Simulation summary

Crystal, Symmetry, System, Theory, Remark, Surface energy [J m⁻²]
BaCdPo2, Pnma, (001)-oriented surface, r²SCAN+rVV10, perhaps lowered by a distortion, 0.44